Compound	Space group	Functional	Remark	Total magnetic moment per formula unit [μB]
Ta2Se	C2/m	DFT-r2SCAN	-	0.00
LiVCl3	R-3	r2SCAN+U+rVV10	-	0.00
ThTi2O6	C2/m	r2SCAN+rVV10	-	0.00
K4MgNi3F12	Im-3m	DFT-r2SCAN	not the ground state	6.0
ThCu₂	P6/mmm	DFT-r2SCAN	-	0.00
Al2CrS4	Imma	DFT-r2SCAN	-	0.00
InBi	P63/mmc	DFT-r2SCAN	-	0.00
BaMn₃O₄	Pmmm	r2SCAN+U	-	0.00